First-principles data

Task: estimate the HISS result for CSe2 (#205).
Answer: computed E_gap 3.40 eV

Task: estimate the r2SCAN+U result for MnZr(BO3)2 (#148).
Answer: u_rms,∥c(Mn, 298 K) 0.080 angstrom, rms vibrational amplitude of manganese in a direction perpendicular to c at 298 K 0.078 angstrom, u_rms,∥c(Zr, 298 K) 0.067 angstrom, rms vibrational amplitude of zirconium in a direction perpendicular to c at 298 K 0.065 angstrom, u_rms,∥c(B, 298 K) 0.079 angstrom and rms vibrational amplitude of boron in a direction perpendicular to c at 298 K 0.068 angstrom

Task: estimate the r²SCAN result for Sc4Ga5Al (P4/m).
Answer: imaginary part of the dielectric constant due to interband transitions at 3 eV 13 and imaginary part of the dielectric constant due to interband transitions at 5 eV 11

Q: What does HSE give for LiBiIn4S8 (R3m)?
A: The computed E_gap is 0.73 eV.

Task: estimate the r2SCAN+U+rVV10 result for NaTlCuCl6 (C2).
Answer: magnetic moment per atom 0.00 μB/atom

Task: estimate the r2SCAN+rVV10 result for Mn2GeTaSe6 (#143) (remark: the magnetic order is undecided).
Answer: max. atomic moment 4.28 Bohr magnetons, spontaneous magnetization 0.23 T, spin polarization ratio at the Fermi energy (absolute value) 25 % and E(lowest non-FM order) − E(FM) -26 meV per magnetic atom

Q: What does HSE06 + spin-orbit coupling give for an AlGaAs (31.25% Al)/In0.375Al0.625As0.375P0.625 heterostructure, (001) orientation, at the in-plane lattice constant of GaAs?
A: The band offset CBM(In0.375Al0.625As0.375P0.625) − CBM(Al0.3125Ga0.6875As) is -0.093 eV, the band offset VBM(Al0.3125Ga0.6875As) − VBM(In0.375Al0.625As0.375P0.625) is 0.414 eV, the computed energy gap of Al0.3125Ga0.6875As is 1.718 eV and the computed energy gap of In0.375Al0.625As0.375P0.625 is 2.038 eV.

Q: What does r2SCAN+rVV10 give for the (110) surface of Cd2Sn2Sb3As (C2) (ending in Sb over Cd)?
A: The work function is 4.20 eV.

Task: estimate the r²SCAN result for PtSnO4 (#109) (at a temperature of 300 K).
Answer: a-axis lattice thermal conductivity of a single 100 nm grain 10 W/mK, phonon thermal conductivity in the b direction inside one 100 nm grain 10 W/mK and intragrain lattice thermal conductivity along c for a grain size of 100 nm 15 W/mK

Q: What does r2SCAN+U shifted to the HSE06 gap give for BaFe2(SeO3)4 (#13)?
A: The static refractive index n(0) is 1.93, the ε∞ is 3.74, the real part of the complex refractive index at 589 nm is 1.99, the static electronic birefringence is 0.122, the birefringence (λ = 589 nm) is 0.135 and the Abbe value is 20.

Q: What does PBEsol+SOC give for LaNi9In2 (#127)?
A: The magnetic moment per atom is 0.12 μB/atom.

Task: estimate the r²SCAN result for LaCuTa2O7Cl (#123) (remark: has imaginary modes).
Answer: most imaginary phonon frequency -149 cm-1, ω_max 1044 cm-1 and zone-center wavenumber νLO of the highest longitudinal mode 1043 cm-1

Task: estimate the r²SCAN result for Sr8Rh3IrO16 (I-4).
Answer: crystal density 6.28 g cm⁻³

Q: What does r2SCAN with HSE06 band edges give for a missing P atom in SrP2 (#14) (at (0.43, 0.6, 0.28), Wyckoff 4e, for the growth condition that minimizes the defect's E_f)?
A: The energy of defect formation with the Fermi level at the gap centre is 1.10 eV.

Task: estimate the r2SCAN+rVV10 result for CsPbRhCl6 (#149).
Answer: distance to the convex hull 97 meV atom⁻¹, energy of cohesion 3.32 eV per atom, crystal density 3.58 g cm⁻³ and E_form (SOC) -1.336 eV per atom

Q: What does r²SCAN give for InAlO3 (#160) (12 GPa)?
A: The volume change is -5.045 %.